First-principles data

* Y3Ag2Al9 in Immm, #71: DFT-r2SCAN interband ε2 (0.5 eV) 60, interband ε2 (0.75 eV) 47, interband ε2 (1 eV) 33, interband ε2 (1.25 eV) 39, interband ε2 (1.5 eV) 33, interband ε2 (2 eV) 31
* Pa2NiSi3 in Pmm2, #25: DFT-r2SCAN interband ε2 (3 eV) 13, interband ε2 (5 eV) 11